{"formula": "InP grown at 1000 °C (anion share 0.6) with Mg at a doping level of 10^18.3 cm⁻³", "xc": "HSE (33% exact exchange) with charged-cell correction", "acceptor level [eV]": 0.0331}
{"formula": "GeO2 with 5% SnO2, doped with 10^19.2 cm⁻³ In, grown at 800 °C with anion share 1 and 10^−1 bar of hydrogen, annealed at 750 °C", "xc": "VASP (PBEsol with hybrid band edges)", "remark": "hydrogen from H2 or its compound with the anion, whichever gives it the lower chemical potential", "acceptor level [eV]": 0.118}
{"formula": "cubic GaN:Mg containing 17% cubic AlN (dopant concentration 10^16.5 cm⁻³, growth temperature 950 °C, anion share 1, hydrogen pressure during growth 10^0 bar, annealing temperature 800 °C)", "xc": "VASP (PBEsol with hybrid band edges)", "remark": "hydrogen from H2 or its compound with the anion, whichever gives it the lower chemical potential", "acceptor level [eV]": 0.181}
{"formula": "4H-SiC, doped with 10^20.2 cm⁻³ Al and 10^19.8 cm⁻³ Ge, grown at 2075 °C with anion share 0.9", "xc": "HSE06 with charged-cell correction", "acceptor level [eV]": 0.213}
{"formula": "SnS, doped with 10^18.8 cm⁻³ Tl, grown at 350 °C with anion share 1", "xc": "HSE (33% exact exchange) with charged-cell correction", "acceptor level [eV]": 0.00138}